First-principles data

When C₂₂H₃₄O₄ [P1̄, #2] is calculated with r²SCAN+rVV10, the mean electron effective mass is 6.30 electron masses. When PdRbHBr₆ [P1̄, #2] is calculated with r²SCAN+rVV10, the mean electron effective mass is 0.78 electron masses. When MgScNO [Pbcm] is calculated with r2SCAN meta-GGA, the mean electron effective mass is 0.67 electron masses. We ran MS-B86bl on AuBa₂N [R3̄m, #166] and found that its mean electron effective mass is 0.26 electron masses. When LiCaGaP2 [C2/m] is calculated with r2SCAN meta-GGA, the mean electron effective mass is 0.37 electron masses. When In2SnMoO8 [Cmmm] is calculated with r2SCAN meta-GGA, the mean electron effective mass is 0.69 electron masses. When C₇H₁₃InO₂ [P1̄, #2] is calculated with r²SCAN+rVV10, the mean electron effective mass is 3.30 electron masses. When YBrClI [P-1] (-1% uniaxial strain along [010]) is calculated with HSE06+D3(BJ) (remark: doubtful), the mean electron effective mass is 1.14 electron masses. We ran r2SCAN meta-GGA on Pb2CdSnTe4 [R3m] and found that its mean electron effective mass is 0.17 electron masses. When S₂Cl₂ (disulfur dichloride) [Fdd2, #43] is calculated with r²SCAN+rVV10, the mean electron effective mass is 3.70 electron masses. We ran r2SCAN meta-GGA on Ta₂NaKO₆ [P4/mmm, #123] and found that its mean electron effective mass is 0.46 electron masses. When URb₂BrCl₆ [P1, #1] is calculated with r²SCAN+U, the mean electron effective mass is 20.00 electron masses. When Ga₂Na₂SeTe₃ [C2, #5] is calculated with r2SCAN meta-GGA, the mean electron effective mass is 0.24 electron masses. When MnSe (manganese selenide) [P4/nmm, #129] is calculated with r²SCAN+rVV10, the mean electron effective mass is 1.20 electron masses. When C14H24Cl12MnN8Nb6 [Fm-3m] is calculated with r²SCAN+rVV10, the mean electron effective mass is 23.00 electron masses. We ran r2SCAN meta-GGA on NaAg2GaF6 [P21/c] and found that its mean electron effective mass is 0.50 electron masses. We ran SCAN+rVV10 on CdAgLaAs₂ [P3m1, #156] and found that its mean electron effective mass is 0.14 electron masses. When Pb₂ScNbO₆ (lead scandium niobate) [P4/mmm, #123] is calculated with r²SCAN+rVV10 (remark: doubtful), the mean electron effective mass is 0.47 electron masses. We ran r2SCAN meta-GGA on SrO₂ (strontium peroxide) [Pnma, #62] (biaxially strained by +1.5% in the (010) plane) (remark: doubtful: the k-points may have missed a band edge, or a crossing of bands) and found that its mean electron effective mass is 1.06 electron masses. We ran r²SCAN+rVV10 on RbCuCl₃ (rubidium copper trichloride) [Pbcn, #60] and found that its mean electron effective mass is 15.00 electron masses. We ran r²SCAN+rVV10 on K2ReBrCl6 [P1] and found that its mean electron effective mass is 3.10 electron masses. When Ir4P5N3 [P1] is calculated with AM05 (remark: doubtful: the gap is so narrow that the bands may be inverted), the mean electron effective mass is 1.47 electron masses. When CoFr₄O₄ [C2/m, #12] is calculated with r²SCAN+U+rVV10, the mean electron effective mass is 45.00 electron masses. We ran r²SCAN+U on Cr₃RbO₅ [C2/m, #12] and found that its mean electron effective mass is 5.70 electron masses.